Computed values

Task: estimate the r²SCAN result for La2LiAuIn4 (Amm2, #38).
Answer: cell volume V (16 atoms) 400.4 Å³ and volume per atom 25.02 Å³

Q: What does GGA-PBEsol give for Pd4NiAgSn2 (P4/nmm, #129)?
A: The cell volume V is 247.8 Å³, the number of atoms in the cell is 16 and the volume per atom is 15.49 Å³.

Q: What does r2SCAN+rVV10 give for strontium zirconium selenide (SrZrSe3) (Pnma, #62)?
A: The cell volume V is 516.0 Å³ and the number of formula units Z is 4.

Task: estimate the r²SCAN result for Sc3Ru2ZnC (P4/mmm, #123).
Answer: cell volume V (7 atoms) 110.9 Å³ and volume per atom 15.84 Å³

Task: estimate the GGA-PBEsol result for Ruddlesden-Popper dibarium stannate (I4/mmm, #139).
Answer: cell volume V (Z = 2) 227.0 Å³

Task: estimate the vdW-DF3-opt2 result for La2AsCl2 (R-3m).
Answer: cell volume V (hexagonal axes, 15 atoms) 438.9 Å³

Task: estimate the r²SCAN result for Sc7Pd3H5 (P6_3mc, #186).
Answer: cell volume V 444.9 Å³ and number of formula units Z 2

Task: estimate the r²SCAN result for Zr19TiSb12N3Te (P312, #149).
Answer: cell volume V 740.5 Å³ and number of atoms in the cell 36

Task: estimate the MACE-MPA-0 (machine-learned potential) result for Sr2RuNbO6 (I4/m, #87).
Answer: cell volume V (Z = 2) 261.4 Å³ and volume per atom 13.07 Å³

Q: What does GGA-PBEsol give for Sc2TeS (R3m, #160)?
A: The cell volume V (hexagonal axes) is 243.9 Å³ and the number of formula units Z is 3.

Q: What does OFR2 give for CsNa2As (Fm-3m, #225)?
A: The cell volume V is 442.1 Å³ and the number of atoms in the cell is 16.

Q: What does r2SCAN+rVV10 give for Y10Sb3Te3 (P-62m, #189)?
A: The cell volume V (16 atoms) is 434.1 Å³.

Task: estimate the GGA-PBEsol result for WCu5 (Amm2).
Answer: cell volume V 147.1 Å³ and number of formula units Z 2

Q: What does MACE-MPA-0 (machine-learned potential) give for RbSn2As3O12 (R-3)?
A: The cell volume V (hexagonal axes) is 1670 Å³ and the number of formula units Z is 6.

Task: estimate the r2SCAN+SOC result for Ag2Pd3Zn (P4/mmm, #123).
Answer: cell volume V (6 atoms) 92.03 Å³

Task: estimate the GGA-PBEsol result for Cu2Pt3 (P-3m1, #164).
Answer: cell volume V (5 atoms) 73.23 Å³